Calculated properties

[HSE06 hybrid DFT] AgAuAs2O4 (Pm, monoclinic): unit cell volume = 126.5 Å³, number of formula units Z = 1, volume per atom = 15.81 Å³
[optB88-vdW] Hf2PS2 (R-3m): unit cell volume (hexagonal axes) = 308.3 Å³, number of formula units Z = 3
[r²SCAN+rVV10] PaPuSe4 (P4/mmm, tetragonal): unit cell volume = 157.7 Å³, number of formula units Z = 1
[AM05] NiPd3In2 (P-3m1): unit cell volume = 93.23 Å³, number of formula units Z = 1